{"formula": "barium indium arsenide BaIn2As2", "sg": "P63/mmc", "xc": "GGA-PBE", "volume of the unit cell [Å³]": 311.3, "number of atoms in the cell": 10}
{"formula": "Ga2Al3As4Sb", "sg": "Imm2", "xc": "PET-MAD-S 1.6 (machine-learned potential)", "volume of the conventional unit cell [Å³]": 481.4, "number of formula units Z": 2}
{"formula": "Na3O(NO2)", "sg": "Amm2", "xc": "r²SCAN", "volume of the unit cell [Å³]": 193.5, "number of atoms in the cell": 14}
{"formula": "CaAl2Si2", "sg": "P-3m1", "xc": "GGA-PBEsol", "cell volume V [Å³]": 102.8, "number of atoms in the cell": 5}
{"formula": "intermetallic Cu3Sn", "sg": "Pm-3m", "xc": "GGA-PBE", "conventional cell volume (4 atoms) [Å³]": 59.68}
{"formula": "Sc8AsP3Sb4", "sg": "I4/mmm", "xc": "PET-OMat-S (machine-learned potential)", "unit-cell volume [Å³]": 720.9, "number of atoms in the cell": 32}
{"formula": "Ga3Al2P4As", "sg": "R3m", "xc": "GFN1-xTB (tight binding)", "volume of the unit cell (hexagonal axes) [Å³]": 666.9, "number of formula units Z": 3}
{"formula": "ordered Zr0.5Ti2.5O4", "sg": "Cmmm", "xc": "r²SCAN", "unit cell volume (28 atoms) [Å³]": 290.8}
{"formula": "sodium bismuth sulfide Na3BiS4", "sg": "I-42m", "xc": "PET-OMAD-S (machine-learned potential)", "volume of the conventional unit cell [Å³]": 472.4, "number of atoms in the cell": 16}
{"formula": "AlP (aluminium phosphide)", "sg": "P42/mnm", "xc": "r²SCAN", "unit-cell volume (8 atoms) [Å³]": 172.0}
{"formula": "samarium iridium palladium silicide Sm2Ir3PdSi4", "sg": "P-4m2", "xc": "SevenNet-0 (machine-learned potential)", "cell volume V [Å³]": 174.2, "number of atoms in the cell": 10}
{"formula": "C2H4FNS", "sg": "P-1", "xc": "DFT-LDA", "cell volume [Å³]": 177.6, "number of formula units Z": 2}
{"formula": "Ba2TiOF6", "sg": "C2/m", "xc": "r2SCAN+U+rVV10", "unit cell volume [Å³]": 582.8, "number of atoms in the cell": 40}
{"formula": "lithium zinc fluoride LiZnF3", "sg": "Pnma", "xc": "GGA-PBEsol", "unit-cell volume (20 atoms) [Å³]": 205.2}
{"formula": "VCdI4", "sg": "C2/m", "xc": "HSE06+D3", "unit-cell volume (12 atoms) [Å³]": 424.6}
{"formula": "Fr2MnI2Cl4", "sg": "I4/mmm", "xc": "HSE", "cell volume V (18 atoms) [Å³]": 649.4, "volume per atom [Å³]": 36.08}
{"formula": "cubic aluminum arsenide", "xc": "GGA-PBE", "unit cell volume (8 atoms) [Å³]": 188.5, "volume per atom [Å³]": 23.56}
{"formula": "intermetallic Zr3Ni5Pt4", "sg": "P-3m1", "xc": "r²SCAN", "cell volume (36 atoms) [Å³]": 523.8}
{"formula": "LaSc2Se4", "sg": "Cmcm", "xc": "r²SCAN", "unit cell volume [Å³]": 680.7, "number of atoms in the cell": 28, "volume per atom [Å³]": 24.31}
{"formula": "magnesium indium tin arsenide MgIn2SnAs4", "sg": "I-42m", "xc": "CHGNet 0.3.0 (machine-learned potential)", "cell volume V (Z = 2) [Å³]": 462.6}
{"formula": "AgNiF6", "sg": "P-1", "xc": "r2SCAN+U", "unit cell volume [Å³]": 96.16, "number of formula units Z": 1}
{"formula": "palladium silver gold oxide Pd3AgAu2O6", "sg": "P2/m", "xc": "GGA-PBEsol", "conventional cell volume [Å³]": 162.0, "number of atoms in the cell": 12}
{"formula": "rubidium actinium neptunium sulfide Rb3Ac2NpS6", "sg": "C2/m", "xc": "r2SCAN+rVV10", "unit cell volume (Z = 2) [Å³]": 749.0, "volume per atom [Å³]": 31.21}
{"formula": "calcium chromium arsenide CaCr2As2", "sg": "P-3m1", "xc": "MS-B86bl", "remark": "not the ground state", "cell volume [Å³]": 110.1, "number of formula units Z": 1}
{"formula": "intermetallic FeCu", "sg": "P4/mmm", "xc": "EAM (force field)", "unit cell volume (2 atoms) [Å³]": 23.98, "volume per atom [Å³]": 11.99}
{"formula": "manganese cobalt phosphide MnCoP4", "sg": "P2/m", "xc": "SevenNet-l3i5 (machine-learned potential)", "cell volume V (6 atoms) [Å³]": 78.41, "volume per atom [Å³]": 13.07}
{"formula": "CuHFCl", "sg": "R3m", "xc": "PBE+D3(BJ)", "cell volume (hexagonal axes) [Å³]": 209.2, "number of atoms in the cell": 12}
{"formula": "Ni6RuZn", "sg": "Fm-3m", "xc": "r²SCAN", "unit-cell volume [Å³]": 361.6, "number of atoms in the cell": 32}
{"formula": "Hf3AlN", "sg": "Cmcm", "xc": "GGA-PBE", "unit cell volume [Å³]": 335.9, "number of atoms in the cell": 20}
{"formula": "MgPd2Ag6", "sg": "C2/m", "xc": "EAM (force field)", "cell volume V [Å³]": 304.9, "number of formula units Z": 2}
{"formula": "Ca4SSe3", "sg": "P4/mmm", "xc": "r²SCAN", "unit cell volume [Å³]": 204.0, "number of formula units Z": 1}
{"formula": "Gd2GeB2O8", "sg": "Pbcn", "xc": "r²SCAN", "cell volume V [Å³]": 558.0, "number of formula units Z": 4}